According to r2SCAN, Cu1 Nb2 Rh1 (space group P4/mmm) has a colour CIELAB (L*) of 85, a colour CIELAB (a*) of 2, a colour CIELAB (b*) of 12 and a colour CIELAB (C*) of 13.
According to r2SCAN, In2 Pd3 Pt1 (space group Cmmm) has a colour CIELAB (L*) of 80, a colour CIELAB (a*) of 1, a colour CIELAB (b*) of 4 and a colour CIELAB (C*) of 4.